r2SCAN gives Bi₁₄WO₂₄ (space group P1) a field gradient Vzz (W) of 6.75 ×10²¹ V/m² and a field gradient's asymmetry (W) of 0.54.

r2SCAN gives Sc4SnC2Sb (space group P-6m2) a field gradient Vzz (Sn) of -37.0 ×10²¹ V/m², a field gradient's asymmetry (Sn) of 0.00, a field gradient Vzz (C) of 0.46 ×10²¹ V/m², a field gradient's asymmetry (C) of 0.00, a field gradient Vzz (Sb) of -34.9 ×10²¹ V/m² and a field gradient's asymmetry (Sb) of 0.00.

r2SCAN gives Pt₂PdGe (space group Fmmm) a field gradient Vzz (Pd) of -7.43 ×10²¹ V/m², a field gradient's asymmetry (Pd) of 0.87, a quadrupole coupling size (Pd) of 119 MHz, a highest NQR line (Pd) of 32.1 MHz, a field gradient Vzz (Ge) of -6.23 ×10²¹ V/m² and a field gradient's asymmetry (Ge) of 0.20.

r2SCAN gives Ba₃YPt₂O₉ (space group P-3m1) a field gradient Vzz (Y) of -0.65 ×10²¹ V/m² and a field gradient's asymmetry (Y) of 0.00.